Formula  Space group  Case  Theory  Remark  Result
Cs(NH3)NH2  Pnma, #62  free carriers (electrons)  HSE06 with spin–orbit coupling  -  thermopower at 900 K for a doping level of 1e+18 cm⁻³ -525 μV K⁻¹; thermopower at 900 K for a doping level of 1e+19 cm⁻³ -329 μV K⁻¹; thermopower at 900 K for a doping level of 1e+20 cm⁻³ -149 μV K⁻¹
IrSiS  P21/c, #14  free carriers (electrons)  HSE06 with spin–orbit coupling  -  thermopower at 900 K for a doping level of 1e+18 cm⁻³ -752 μV K⁻¹; thermopower at 900 K for a doping level of 1e+19 cm⁻³ -553 μV K⁻¹; thermopower at 900 K for a doping level of 1e+20 cm⁻³ -355 μV K⁻¹; thermopower at 900 K for a doping level of 1e+21 cm⁻³ -162 μV K⁻¹
In3AsS3  Cm, #8  hole-type charge carriers  HSE06 with spin–orbit coupling  -  thermopower at 900 K for a doping level of 1e+18 cm⁻³ 669 μV K⁻¹; thermopower at 900 K for a doping level of 1e+19 cm⁻³ 473 μV K⁻¹; thermopower at 900 K for a doping level of 1e+20 cm⁻³ 275 μV K⁻¹; thermopower at 900 K for a doping level of 1e+21 cm⁻³ 77 μV K⁻¹
CaSnO3  R-3, #148  hole-type charge carriers  r2SCAN with spin–orbit coupling  -  thermopower at 900 K for a doping level of 1e+18 cm⁻³ 908 μV K⁻¹; thermopower at 900 K for a doping level of 1e+19 cm⁻³ 710 μV K⁻¹; thermopower at 900 K for a doping level of 1e+20 cm⁻³ 512 μV K⁻¹; thermopower at 900 K for a doping level of 1e+21 cm⁻³ 313 μV K⁻¹
PbS2  Pa-3, #205  hole-type charge carriers  HSE06 with spin–orbit coupling  -  thermopower at 900 K for a doping level of 1e+18 cm⁻³ 547 μV K⁻¹; thermopower at 900 K for a doping level of 1e+19 cm⁻³ 366 μV K⁻¹; thermopower at 900 K for a doping level of 1e+20 cm⁻³ 186 μV K⁻¹; thermopower at 900 K for a doping level of 1e+21 cm⁻³ 70 μV K⁻¹
PbP7  P21/c, #14  hole-type charge carriers  r2SCAN with spin–orbit coupling  The undoped crystal's own electrons and holes change the coefficient by 10 μV/K or more up to 10¹⁸ per cm³ at 900 K, and the second set's often at heavier doping and lower temperature too. Those values hang on the gap, and on giving electrons and holes the same relaxation time. r2SCAN usually makes a gap too narrow. HSE06 gives these bands a gap of 1.21 eV  thermopower at 900 K for a doping level of 1e+18 cm⁻³ 477 μV K⁻¹; thermopower at 900 K for a doping level of 1e+19 cm⁻³ 423 μV K⁻¹; thermopower at 900 K for a doping level of 1e+20 cm⁻³ 232 μV K⁻¹; thermopower at 900 K for a doping level of 1e+21 cm⁻³ 59 μV K⁻¹
BaTi6O13  P-1  electrons  r2SCAN with spin–orbit coupling  The electrons are so heavy that they may hop rather than move in bands, which the calculation assumes  thermopower at 900 K for a doping level of 1e+18 cm⁻³ -822 μV K⁻¹; thermopower at 900 K for a doping level of 1e+19 cm⁻³ -624 μV K⁻¹; thermopower at 900 K for a doping level of 1e+20 cm⁻³ -426 μV K⁻¹; thermopower at 900 K for a doping level of 1e+21 cm⁻³ -227 μV K⁻¹
SrPtGe  P213, #198  hole-type charge carriers  r2SCAN with spin–orbit coupling  The undoped crystal's own electrons and holes change the coefficient by 10 μV/K or more up to 10²¹ per cm³ at 300 K, up to 10²¹ at 600 K and up to 10²¹ at 900 K, and the second set's often at heavier doping and lower temperature too. Those values hang on the overlap, and on giving electrons and holes the same relaxation time. HSE06 gives these bands no gap  thermopower at 900 K for a doping level of 1e+18 cm⁻³ 21 μV K⁻¹; thermopower at 900 K for a doping level of 1e+19 cm⁻³ 21 μV K⁻¹; thermopower at 900 K for a doping level of 1e+20 cm⁻³ 21 μV K⁻¹; thermopower at 900 K for a doping level of 1e+21 cm⁻³ 21 μV K⁻¹
SrPtSi  P213, #198  free carriers (electrons)  HSE06 with spin–orbit coupling  -  thermopower at 900 K for a doping level of 1e+18 cm⁻³ 20 μV K⁻¹; thermopower at 900 K for a doping level of 1e+19 cm⁻³ 20 μV K⁻¹; thermopower at 900 K for a doping level of 1e+20 cm⁻³ 19 μV K⁻¹; thermopower at 900 K for a doping level of 1e+21 cm⁻³ 18 μV K⁻¹
Ba2WO3F4  Cc, #9  hole-type charge carriers  r2SCAN with spin–orbit coupling  The holes are so heavy that they may hop rather than move in bands, which the calculation assumes  thermopower at 900 K for a doping level of 1e+18 cm⁻³ 854 μV K⁻¹; thermopower at 900 K for a doping level of 1e+19 cm⁻³ 656 μV K⁻¹; thermopower at 900 K for a doping level of 1e+20 cm⁻³ 457 μV K⁻¹; thermopower at 900 K for a doping level of 1e+21 cm⁻³ 258 μV K⁻¹
C10H8CdCl2N2  Pban  holes  r2SCAN with spin–orbit coupling  -  thermopower at 900 K for a doping level of 1e+18 cm⁻³ 775 μV K⁻¹; thermopower at 900 K for a doping level of 1e+19 cm⁻³ 576 μV K⁻¹; thermopower at 900 K for a doping level of 1e+20 cm⁻³ 378 μV K⁻¹; thermopower at 900 K for a doping level of 1e+21 cm⁻³ 181 μV K⁻¹
Y2SiO4Se  Pbcm, #57  free carriers (electrons)  r2SCAN with spin–orbit coupling  -  thermopower at 900 K for a doping level of 1e+18 cm⁻³ -758 μV K⁻¹; thermopower at 900 K for a doping level of 1e+19 cm⁻³ -560 μV K⁻¹; thermopower at 900 K for a doping level of 1e+20 cm⁻³ -362 μV K⁻¹; thermopower at 900 K for a doping level of 1e+21 cm⁻³ -174 μV K⁻¹
AgCuHgGeS4  I-4  electrons  r2SCAN with spin–orbit coupling  The undoped crystal's own electrons and holes change the coefficient by 10 μV/K or more up to 10¹⁸ per cm³ at 600 K and up to 10¹⁹ at 900 K, and the second set's often at heavier doping and lower temperature too. Those values hang on the gap, and on giving electrons and holes the same relaxation time. r2SCAN usually makes a gap too narrow. HSE06 gives these bands a gap of 1.03 eV  thermopower at 900 K for a doping level of 1e+18 cm⁻³ -122 μV K⁻¹; thermopower at 900 K for a doping level of 1e+19 cm⁻³ -143 μV K⁻¹; thermopower at 900 K for a doping level of 1e+20 cm⁻³ -98 μV K⁻¹
AgTaO3  R-3c  holes  HSE06 with spin–orbit coupling  -  thermopower at 900 K for a doping level of 1e+18 cm⁻³ 898 μV K⁻¹; thermopower at 900 K for a doping level of 1e+19 cm⁻³ 700 μV K⁻¹; thermopower at 900 K for a doping level of 1e+20 cm⁻³ 501 μV K⁻¹; thermopower at 900 K for a doping level of 1e+21 cm⁻³ 304 μV K⁻¹
β-PbO  Pbcm  holes  HSE06 with spin–orbit coupling  -  thermopower at 900 K for a doping level of 1e+18 cm⁻³ 846 μV K⁻¹; thermopower at 900 K for a doping level of 1e+19 cm⁻³ 648 μV K⁻¹; thermopower at 900 K for a doping level of 1e+20 cm⁻³ 449 μV K⁻¹; thermopower at 900 K for a doping level of 1e+21 cm⁻³ 252 μV K⁻¹
NaCl-type AgF  -  free carriers (electrons)  r2SCAN with spin–orbit coupling  The undoped crystal's own electrons and holes change the coefficient by 10 μV/K or more up to 10²⁰ per cm³ at 300 K, up to 10²⁰ at 600 K and up to 10²⁰ at 900 K, and the second set's often at heavier doping and lower temperature too. Those values, of which some even have their sign reversed, hang on the overlap, and on giving electrons and holes the same relaxation time. r2SCAN can close a real gap. HSE06 gives these bands a gap of 1.31 eV  thermopower at 900 K for a doping level of 1e+18 cm⁻³ 10 μV K⁻¹; thermopower at 900 K for a doping level of 1e+19 cm⁻³ 8 μV K⁻¹; thermopower at 900 K for a doping level of 1e+20 cm⁻³ -12 μV K⁻¹